hexagonal CdZn₃La₂ in #187
functional: DFT (PBEsol)
unit cell volume: 135.2 Å³
number of formula units Z: 1

monoclinic V₃F₈ in #12
functional: r2SCANh
unit cell volume: 280.3 Å³
number of formula units Z: 2
volume per atom: 12.74 Å³

orthorhombic Au₁₁Sc₃ in #71
functional: r2SCAN meta-GGA
unit cell volume: 531.7 Å³
number of atoms in the cell: 28

orthorhombic TiZrBa₂O₆ in #25
functional: DFT (PBEsol)
unit cell volume: 137.2 Å³
number of atoms in the cell: 10
volume per atom: 13.72 Å³

half-Heusler HfIrAs in F-43m
functional: SCAN+rVV10
cell volume (Z = 4): 218.7 Å³

orthorhombic SnGa₂Nb₅ in #69
functional: r2SCAN meta-GGA
unit cell volume (Z = 8): 1126 Å³

tetragonal In₂AgSbTe₂ in #119
functional: r2SCAN+rVV10
conventional cell volume (12 atoms): 406.6 Å³

monoclinic InCuSSe in #9
functional: DFT (PBE)
unit-cell volume: 377.1 Å³
number of atoms in the cell: 16

tetragonal WMoS₆ in #99
functional: r2SCAN meta-GGA
conventional cell volume: 240.4 Å³
number of formula units Z: 1
volume per atom: 30.05 Å³

SnGe8C in R3m
functional: DFT (PBEsol)
unit cell volume (hexagonal axes, Z = 3): 651.5 Å³

orthorhombic AlB₃N₄ in #44
functional: PBE+D3(BJ)
unit-cell volume (Z = 2): 164.5 Å³

CaNi2Ge2 in I4/mmm
functional: r2SCAN meta-GGA
volume of the unit cell (Z = 2): 163.6 Å³
volume per atom: 16.36 Å³

monoclinic Lu₃S₄ in #12
functional: HSE12s
unit cell volume: 318.8 Å³
number of atoms in the cell: 14

monoclinic W₃SSe₅ in #8
functional: GFN1-xTB (tight binding)
remark: doubtful: it relaxed to a cell whose proportions differ from the given one's by over 8%
unit cell volume: 331.5 Å³
number of formula units Z: 2
volume per atom: 18.42 Å³

tetragonal Co₂LiAs₂ in #139
functional: r2SCAN meta-GGA
cell volume (Z = 2): 148.1 Å³

chalcopyrite cadmium tin phosphide in #122
functional: r2SCAN+rVV10
volume of the conventional unit cell: 403.2 Å³
number of formula units Z: 4

tetragonal Pd₂Zr₂RbAs₃ in #115
functional: r2SCAN+rVV10
volume of the unit cell: 189.4 Å³
number of atoms in the cell: 8

hexagonal SnNaAs in #186
functional: rev-vdW-DF2
conventional cell volume (6 atoms): 164.9 Å³

tetragonal SrKCl₃ in #127
functional: DFT (PBE)
unit cell volume: 340.9 Å³
number of atoms in the cell: 10

tetragonal Ag₂BaSe₂ in #139
functional: HSEsol
cell volume V (Z = 2): 240.5 Å³

hexagonal WO₃ (tungsten trioxide) in #176
functional: HSE06 hybrid DFT
unit-cell volume: 373.7 Å³
number of formula units Z: 6

triclinic C₇H₇LaN₂O₈ in #2
functional: r2SCAN+rVV10
unit cell volume (50 atoms): 514.0 Å³

orthorhombic NbO₅As in #62
functional: r2SCAN meta-GGA
cell volume V: 397.3 Å³
number of atoms in the cell: 28

rhombohedral neodymium oxyfluoride
functional: vdW-DF3-opt2
unit cell volume (hexagonal axes): 267.8 Å³
number of formula units Z: 6

cubic Ga₆Mg₄Se₁₃ in #217
functional: r2SCAN+rVV10
unit cell volume (Z = 2): 1313 Å³

triclinic C₁₃H₁₂ClNO in #2
functional: r2SCAN+rVV10
volume of the conventional unit cell: 541.0 Å³
number of formula units Z: 2

double perovskite MoMgBa₂O₆
functional: DFT (PBEsol)
unit-cell volume: 521.4 Å³
number of formula units Z: 4
volume per atom: 13.04 Å³

CsRbLi2Cl4 in Amm2
functional: PET-OMat-S (machine-learned potential)
volume of the conventional unit cell: 466.6 Å³
number of formula units Z: 2

monoclinic VLiF₅ in #15
functional: r2SCAN+U
cell volume (28 atoms): 342.7 Å³

TiNbV in P4/nmm
functional: PET-OMat-S (machine-learned potential)
volume of the conventional unit cell: 98.48 Å³
number of atoms in the cell: 6

Pb3HfZr2O9 in Cmmm
functional: DFT (PBEsol)
unit cell volume: 423.8 Å³
number of atoms in the cell: 30
volume per atom: 14.13 Å³

orthorhombic MnRb₂Se₂ in #72
functional: r2SCAN+rVV10
cell volume (Z = 4): 643.2 Å³